Simulation summary

At the r²SCAN level, tetragonal BaNb₄O₅F [P4/mmm, no. 123] (remark: metallic, and in good metals electrons carry most of the heat) shows a K/μ of 1.70, a longitudinal speed of sound of 6.84 km s⁻¹, a transverse elastic wave velocity v_t of 3.93 km s⁻¹, a Debye sound velocity v_D of 4.36 km s⁻¹, a Debye characteristic temperature of 548 K and a glass limit of κ_lat of 1.5 W m-1 K-1.

At the PBEsol level, Sr4Tl2Ge2BiAs [Pm] shows an average distance from the Tl site to its 3 nearest neighbors of 2.832 Å.

As measured, Sr (P63/mmc) has a density of 2.55 g/cm³ (hcp, 521 K, X-ray). At the r²SCAN level, hcp Sr [P63/mmc] shows a density of 2.55 g/cm3 and a N(E_F) of 1.043 per eV per atom.

According to r²SCAN, trigonal Ce₅Cu₁₉P₁₂ [P31m, no. 157] has a Ce 5d PDOS per atom integrated over occupied states of 2.4, a Ce 4f PDOS per atom integrated over occupied states of 1.2, a DOS-weighted average of E − E_F over occupied Ce 4f states of -0.39 eV, a Cu 3d PDOS per atom integrated over occupied states of 9.7, a DOS-weighted average of E − E_F over occupied Cu 3d states of -3.46 eV and a P 3p PDOS per atom integrated over occupied states of 4.1.